formula & symmetry & method & result \\
\hline
rhombohedral perovskite GaLaO$_{3}$ & - & MACE-MPA-0 (machine-learned potential) & cell volume V (hexagonal axes, Z = 6) 363.9 Å³ \\
Ca$_{7}$Mg & Fm$\bar{3}$m & DFT (r2SCAN) & unit-cell volume (32 atoms) 1288 Å³ \\
ScHfSn & P4/nmm & DFT-PBEsol & conventional cell volume 135.7 Å³; number of formula units Z 2 \\
Ba$_{3}$Fe$_{2}$O$_{7}$ & Ccce & r2SCAN+U & unit-cell volume (Z = 4) 677.3 Å³; volume per atom 14.11 Å³ \\